DFT results

- ilmenite cadmium metastannate, -2.4% strain applied along the [1-100] axis: r²SCAN+D3(BJ)-ATM volume per atom 12.8 Å³ per atom